AuGeP (#160) was studied in r2SCAN with spin–orbit coupling, where its r2SCAN Eg w/ SOC equals 0.82 eV.
As2SSe2 (#12) was studied in r2SCAN+D3(BJ), where its lowest q = 0 optical phonon frequency ν_opt (minus sign if imaginary) equals 42.81 cm^-1.
ScNbPt2Sn2 (Pmn21) was studied in r2SCAN with spin–orbit coupling (remark: The undoped crystal's own electrons and holes change the coefficient by 10 μV/K or more up to 10¹⁸ per cm³ at 600 K and up to 10¹⁹ at 900 K, and the second set's often at heavier doping and lower temperature too. Those values, of which some even have their sign reversed, hang on the gap, and on giving electrons and holes the same relaxation time. HSE06 gives these bands a gap of 0.88 eV), where its intrinsic electrical conductivity in the a direction divided by the relaxation time at 300 K equals 6e-05 ×10¹⁸ per Ω m s, its intrinsic electrical conductivity in the a direction divided by the relaxation time at 600 K equals 0.043 ×10¹⁸ per Ω m s, its intrinsic electrical conductivity in the a direction divided by the relaxation time at 900 K equals 0.46 ×10¹⁸ per Ω m s, its intrinsic b-axis conductivity normalised by the relaxation time τ at 300 K equals 9.8e-06 ×10¹⁸ per Ω m s, its intrinsic b-axis conductivity normalised by the relaxation time τ at 600 K equals 0.0052 ×10¹⁸ per Ω m s and its intrinsic b-axis conductivity normalised by the relaxation time τ at 900 K equals 0.049 ×10¹⁸ per Ω m s.
LaHg3Al (#107) was studied in MACE-MPA-0 (machine-learned potential), where its heat of formation equals -0.32 eV/atom.
FeS (P-6m2) (on the lattice of TiS) was studied in PBEsol+DMFT, where its largest long-lived d-shell local moment in the paramagnetic state equals 2.619 μB and its highest instantaneous on-site magnetic moment of the d electrons equals 2.859 μB.
Ba on the Ni site (BaNi) in 2H-barium nickelate was studied in r2SCAN with HSE06 band edges, where its full width at half maximum of the emission band at 300 K for hole capture at charge 0 equals 0.45 eV.
The (110) surface plane of Sr2OsH6 (#225) (terminated by 2 H, with Sr2OsH2 beneath) was studied in r2SCAN meta-GGA, where its surface relaxation Δz of the outer H atoms (relative to the slab center, outward positive) equals -0.14 angstrom.
Y3Al5 (Cmcm) was studied in r2SCAN meta-GGA, where its colour parameter L* equals 75, its a* (CIELAB colour) equals 1, its CIE b* equals 1 and its CIELAB chroma C* equals 2.
Se on Hg's site in HgCd2Se3 (Cc) was studied in DD-RSH-CAM (remark: further charges may be stable), where its (2+/+) level relative to the valence band maximum equals 0.32 eV, its (2+/+) level's depth below the conduction band minimum equals 0.96 eV, its (+/0) level relative to the valence band maximum equals 0.55 eV and its (+/0) level's depth below the conduction band minimum equals 0.73 eV.
α-Ti3C2Si was studied in DFT (PBEsol), where its density of electronic states g(E) within roughly 0.4 eV on either side of the Fermi level equals 0.305 states/eV per atom.
Ba5Ca2Ta3O15 (#87) was studied in HSE06 hybrid DFT, where its calculated bandgap Eg for a single spin orientation equals 5.12 eV.
Within r2SCAN meta-GGA, the (110) surface of Y3GaS6 (Cmc21) (ending in S over Y) is found to have a mean of the two principal surface stresses (tension positive) of 0.5 N/m.
Within r2SCAN meta-GGA, Y5PtAu4 (P4/mmm) is found to have a heat of formation of -0.99 eV/atom.
MgZnSnO4 (#74) was studied in r2SCAN meta-GGA, where its shear modulus equals 75.5 GPa, its Young's modulus equals 195 GPa, its Poisson ratio (ν) equals 0.29, its mass per unit volume equals 5.64 g/cm³, its bulk modulus equals 154 GPa and its universal elastic anisotropy index equals 0.49.
K2CeCu2S4 (#12) was studied in DFT (PBEsol) (remark: doubtful: the gap is so narrow that the bands may be inverted), where its directionally averaged hole effective mass (harmonic mean) equals 1.128 m_e.
Within r2SCAN shifted to the HSE06 gap, TiSn(BO3)2 (R-3) is found to have a refractive index perpendicular to the c axis at 589 nm of 2.34 and a refractive index n in the crystallographic c direction at λ = 589 nm of 2.31.
Within r2SCAN meta-GGA, CdReO4Br (#12) is found to have a Cd-site Vzz of 5.46 ×10²¹ V/m², a cadmium electric field gradient (EFG) asymmetry parameter of 0.26, a Re-site Vzz of 2.14 ×10²¹ V/m², a rhenium electric field gradient (EFG) asymmetry parameter of 0.01, an unsigned quadrupole coupling constant (QCC) of Re of 100 MHz and a highest Re NQR frequency of 30.1 MHz.
Within r2SCAN with HSE06 band edges, Al replacing Ge (AlGe) in Ca2GeSiN4 (#82) is found to have an emission linewidth at 300 K for electron capture by the 0 charge state of 0.57 eV.
MnZrO3 (#161) was studied in HSE06 hybrid DFT, where its calculated band-gap energy equals 4.59 eV.
Within MACE-MPA-0 (machine-learned potential), TaNb2Au3 (#123) is found to have a lowest q = 0 optical phonon frequency ν_opt (minus sign if imaginary) of 59.38 cm^-1.
CaBiRhO6 (P-31c) was studied in r2SCAN meta-GGA, where its log-log slope of magnetic moment versus volume equals 0.35 and its bulk modulus equals 86.6 GPa.
Within r2SCAN meta-GGA, CaLaRu6B4 (#47) is found to have a net spin moment of 0.00 Bohr magnetons per atom.
nickel niobate (#12) was studied in r2SCAN+U, where its elastic constant C46 equals 29.2 GPa.
Within r2SCAN with HSE06's shift, a-Al0.89Si0.11O0.7N0.57 (remark: a learned potential made the glass) is found to have a calculated band gap energy by the Tauc method of 4.526 eV and a refractive index at 633 nm of 1.871.